[r²SCAN+SOC] MnSc2ZrS6 (space group R3): magnetocrystalline anisotropy K = 0.017 MJ/m³, magnetic anisotropy ΔE = 0.022 meV per magnetic atom
[r²SCAN+SOC] MnTeSe4 (space group C2/m, no. 12): magnetocrystalline anisotropy K = 0.57 MJ/m³, magnetic anisotropy ΔE = 0.52 meV per magnetic atom, anisotropy field = 6.0 T, hardness parameter κ = 3.51, theoretical maximum energy product = 12 kJ/m³, spin part of the magnetisation = 0.24 T
[r²SCAN+SOC] Ti3FeNi2 (space group Cmmm, no. 65): magnetocrystalline anisotropy K = 0.065 MJ/m³, magnetic anisotropy ΔE = 0.032 meV per magnetic atom
[r²SCAN+SOC] Hf2Mn (space group P-3m1, no. 164): magnetocrystalline anisotropy K = 0.18 MJ/m³, magnetic anisotropy ΔE = 0.066 meV per magnetic atom
[r²SCAN+SOC] K2OsCl4F2 (space group I4/mmm, no. 139) (remark: may be wrong, to judge by measurements): magnetocrystalline anisotropy K = -53.2 MJ/m³, magnetic anisotropy ΔE = -67 meV per magnetic atom
[r²SCAN+SOC] Ni5Ir2Zn (space group Fmm2, no. 42): magnetocrystalline anisotropy K = 1.75 MJ/m³, magnetic anisotropy ΔE = 0.15 meV per magnetic atom, anisotropy field = 9.5 T, hardness parameter κ = 3.20, theoretical maximum energy product = 43 kJ/m³, spin part of the magnetisation = 0.46 T
[r²SCAN+SOC] TiFeCo2Ir2Al2 (space group P-4m2): magnetocrystalline anisotropy K = -2.68 MJ/m³, magnetic anisotropy ΔE = -0.58 meV per magnetic atom, spin part of the magnetisation = 0.67 T
[r²SCAN+SOC] NiPt4Cu (space group P4/mmm, no. 123): magnetocrystalline anisotropy K = -2.44 MJ/m³, magnetic anisotropy ΔE = -1.3 meV per magnetic atom, spin part of the magnetisation = 0.27 T